DFT results

formula; symmetry; system; theory; linear specific heat coefficient γ [mJ/(mol K²)]; expt.
Nb6CN2; P312; -; PBEsol+DMFT; 7.704; -
B19 MoRh; Pmma; -; PBEsol+DMFT; 4.058; -
TaV4; I4/m; -; PBEsol+DMFT; 26.975; -
Ta4FeP; P4/mcc; (001) in-plane biaxial strain of -2.4%; PBEsol+DMFT; 14.706; -
TiIr; P4/mmm; -; PBEsol+DMFT; 5.514; -
CV2; P-3m1; -; PBEsol+DMFT; 3.147; VC0.5 (alloy, orthorhombic, Pbcn): Sommerfeld coefficient 2.27 mJ/(mol K²)
MgZrNi2; Fm-3m; -; PBEsol+DMFT; 7.584; -
Zr4PdHg; P4/mmm; -; PBEsol+DMFT; 11.898; -
IrRhCdAl; F-43m; -; PBEsol+DMFT; 2.972; -
CoCu2; P-6m2; -; PBEsol+DMFT; 32.19; -
A15 V3Ge; Pm-3n; -2.4% uniaxial strain along [110]; PBEsol+DMFT; 19.168; unstrained V3Ge (Pm-3n): Sommerfeld coefficient 30 mJ/(mol K²)
HfTiCSb; P-6m2; -; PBEsol+DMFT; 5.788; -
Ti4CuAlN2; P-6m2; -; PBEsol+DMFT; 13.496; -
Y2FeC2; C2/m; (001) surface, 11.3 Å film; PBEsol+DMFT; 26.780; -
Hf2TaMoC4; I4/mmm; -; PBEsol+DMFT; 6.328; -
TiCrP; P-62m; (0001) in-plane biaxial strain of +2.4%; PBEsol+DMFT; 4.491; -